{"formula": "orthorhombic Zr₃NiPt₂ZnGa₂", "sg": "Amm2", "xc": "r²SCAN", "energy above the hull (EAH) [meV/atom]": 8, "cohesion energy [eV per atom]": 5.36, "D(EF) [per eV per atom]": 0.38, "band value of the electronic specific heat coefficient [mJ/(mol K²)]": 8.19, "ρ [g/cc]": 10.15, "E_form (SOC) [eV per atom]": -0.887}
{"formula": "YAgSe2", "sg": "P212121", "xc": "r²SCAN", "vib. entropy (50 K) [J/(mol K)]": 30.0, "vib. entropy (100 K) [J/(mol K)]": 72.8, "vib. entropy (200 K) [J/(mol K)]": 132.8, "vib. entropy (298 K) [J/(mol K)]": 170.8, "vib. entropy (600 K) [J/(mol K)]": 239.2, "vib. entropy (1000 K) [J/(mol K)]": 290.0}
{"formula": "MnNi5S", "sg": "P4/mmm", "xc": "r²SCAN", "energy above the hull (EAH) [meV/atom]": 100, "cohesion energy [eV per atom]": 4.43, "D(EF) [per eV per atom]": 0.40, "band value of the electronic specific heat coefficient [mJ/(mol K²)]": 6.65, "ρ [g/cc]": 7.85}
{"formula": "Ag2BeSiS4", "sg": "I-4", "xc": "r2SCAN+rVV10, harmonic", "high-to-low edge ratio of the lowest-lying vibrational band gap at the r2SCAN level (1 if no gap opens)": 1.08, "r2SCAN ZPE [meV/atom]": 48.7, "lattice vibrational entropy (r2SCAN, T = 298 K) [J/(mol K)]": 230.4}